Computed values

* SnSi₂Ge₃ (Cm, #8), -1% biaxial strain in the (001) plane: r²SCAN longest distance from Sn to its first shell of neighbours 2.627 Å, strain normal to the (001) plane 0.599 %
* Ni₃Au₃Sn₂ (Pm, #6), -0.8% biaxial strain in the (001) plane: r²SCAN longest distance from Sn to its first shell of neighbours 3.134 Å, strain normal to the (001) plane 1.421 %